Crystal & Space group & Functional & Computed direct band gap [eV] \\
\hline
SrOs$_2$F$_{11}$ & #140 & HSE06 hybrid DFT & 0.64 \\